r²SCAN+rVV10 predicts that BP (P63mc) has a magnetic moment per formula unit of 0.00 μB. PBE0 gives Sr2Ga6O11 (Pnnm) a magnetic moment per formula unit of 0.00 μB.